* CsH₂SI (space group Pmma, #51), lattice parameters set to RbH₂SI values: DSH calculated smallest direct gap 6.804 eV
* In3GaP4 (space group P-43m), In vacancy: r2SCAN with HSE06 band edges (remark: further charges may be stable) zero phonon line (hole capture at charge -3) 1.01 eV, relaxation energy (hole capture at charge -3) 0.09 eV, emission peak if radiative (hole capture at charge -3) 0.91 eV, emission width at 300 K (hole capture at charge -3) 0.16 eV
* β1-Cu3Al (space group Fm-3m), Ag substituting for Al, 1 in 8: r²SCAN (remark: doubtful) substitution energy 1.27 eV
* non-crystalline 46.2SrO-18.3Ta₂O₅-35.5ZrO₂ (mol%): r²SCAN (remark: a learned potential made the glass) static dielectric constant 17.6
* baddeleyite-type HfO₂, lanthanum-for-hafnium substitution adjacent to a scandium-for-hafnium substitution: HSE (remark: the host may rearrange around La_Hf–Sc_Hf(0)) transition level above valence band (0/-2) 1.33 eV, transition level below conduction band (0/-2) 4.36 eV
* TiRhIrPt (space group Pmmm): r²SCAN permittivity at 633 nm (ε1) 13, permittivity at 633 nm (ε2) 51
* CdBr₂Cl₃ (space group P1, #1), spin polarisation off: r2SCAN+rVV10 density 3.70 g/cm³, cohesive energy 2.08 eV/atom
* maslovite (PtBiTe): r2SCAN+rVV10 volume 24.9 Å³ per atom
* thallium europium molybdenum oxide TlEuMo₂O₈ (space group P4/nnc, #126), (101)-oriented surface, outermost layer a half-occupied layer of Tl, subsurface O: r²SCAN tensile surface stress averaged over directions 0.9 N/m
* Ni₂Cu intermetallic (space group Immm, #71): r²SCAN site moments (Ni) 0.67 μB
* TlLiHPO₃ (space group C2, #5), negative charge carriers (e⁻): r2SCAN+SOC highest power factor over relaxation time (300 K) 11 ×10¹⁰ W/(m K² s), highest power factor over relaxation time (600 K) 19 ×10¹⁰ W/(m K² s), highest power factor over relaxation time (900 K) 20 ×10¹⁰ W/(m K² s)
* potassium cerium iodide KCeI₄ (space group C2/m, #12): r2SCAN+rVV10 mean Bader basin volume (K) 23.0 Å³, mean Bader basin volume (Ce) 22.5 Å³, mean Bader basin volume (I) 55.4 Å³
* α-KHF₂ (space group I4/mcm, #140): r2SCAN+D3 (remark: the highest of several in any direction) LO phonon at Γ 1713 cm⁻¹
* Sr₂Pd₃Cu intermetallic (space group R-3m, #166): r²SCAN resistivity times mean free path along worst axis 19.9 ×10⁻¹⁶ Ω m²
* RuCu₂Zn₈ intermetallic (space group C2/m, #12): r²SCAN mean Bader basin volume (Ru) 17.5 Å³, mean Bader basin volume (Cu) 13.1 Å³, mean Bader basin volume (Zn) 12.7 Å³
* CsBrF₆ (space group R-3m, #166), -3% strain applied along the [0001] axis: PET-MAD-S 1.6+D3(BJ) (machine-learned potential) energy relative to the unstrained cell 0.883 meV/atom, uniaxial stress, positive in tension -0.543 GPa
* LiHCl2 (space group Cm): r2SCAN+rVV10 nearest neighbours (H–Cl) 1.32 Å, nearest neighbours (Li–Cl) 2.33 Å
* beta-FeTiH (space group Pmma, #51): r²SCAN interband ε2 (3 eV) 21, interband ε2 (5 eV) 9.5
* aluminum vanadium oxide AlVO₄ (space group I-4, #82): r²SCAN mean electron mass 4.70 electron masses
* LaY3(BO3)4 (space group R32), holes: HSE06+SOC highest power factor over relaxation time (300 K) 4.9 ×10¹⁰ W/(m K² s), highest power factor over relaxation time (600 K) 14 ×10¹⁰ W/(m K² s), highest power factor over relaxation time (900 K) 20 ×10¹⁰ W/(m K² s)
* thallium cerium bismuth sulfide Tl₂CeBiS₄ (space group P2/m, #10): HSE calculated band gap 1.49 eV
* In4Sn3O12 (space group P1), (10-4) surface, ending in 3 O over O, from the bulk band edges: r²SCAN surface electron affinity 5.53 eV
* C₁₅H₁₆N₂O₃S (space group P-1, #2): r2SCAN+rVV10 shifted to the HSE06 gap refractive index at long wavelengths 1.76, electronic permittivity 3.11, refractive index at 589 nm 1.82, birefringence at long wavelengths 0.193, birefringence at 589 nm 0.221, Abbe number 20
* titanium selenide Ti₂Se₉ (space group P-1, #2), (10-1)-oriented surface, outermost layer Se, subsurface Se and Se, from the bulk band edges: HSE surface ionization energy 5.63 eV
* cesium mercury bromide CsHg₅Br₁₁ (space group C2/m, #12): r2SCAN+rVV10 energy above hull 0.0 meV/atom, cohesive energy 1.96 eV/atom, density 6.11 g/cm³, formation energy with spin-orbit coupling -0.730 eV/atom
* TiN (001)–olivine-structured Mg₂SiO₄ (100) interface: r2SCAN+rVV10 spacing 2.10 Å
* tantalum tungsten nitride TaWN₂ (space group Imm2, #44): r2SCAN+SOC volume 10.5 Å³ per atom
* BaAuSn intermetallic (space group Imm2, #44): r²SCAN shear modulus 26 GPa, Young's modulus 66 GPa
* Ti₄NbIn₃ intermetallic (space group P4/mmm, #123): r2SCAN+rVV10 volume 18.3 Å³ per atom
* rubidium thallium beryllium bromide RbTlBeBr₄ (space group P2₁/m, #11): r2SCAN+rVV10 hole mass (along b) 1.5 m_e, hole mass (at 3° from [101]) 1.9 m_e, hole mass (at 20° from a) 6.1 m_e
* dysprosium oxide Dy₂O₃ (space group Ia-3, #206), r2SCAN-optimized structure: G0W0 and the Bethe-Salpeter equation, for the lowest exciton, which may be dark or indirect (remark: 4f levels left out) calculated optical gap 5.66 eV [measured: band gap 5.0 eV]
* C (space group Fd-3m, #227), substitutional germanium atom adjacent to a substitutional phosphorus atom: r²SCAN binding energy (positive if they attract) (Ge_C(0) + P_C(+1) → Ge_C–P_C(+1)) -1.95 eV, binding energy (positive if they attract) (Ge_C(0) + P_C(0) → Ge_C–P_C(0)) -1.69 eV